Computed values

Within BEEF-vdW, monoclinic ordered Hf₀.₅Ti₀.₅Se₂ [#8] (remark: doubtful: it includes the strain energy of another functional's geometry) is found to have an energy per atom referenced to the C2/m atomic arrangement of -0.552 meV per atom.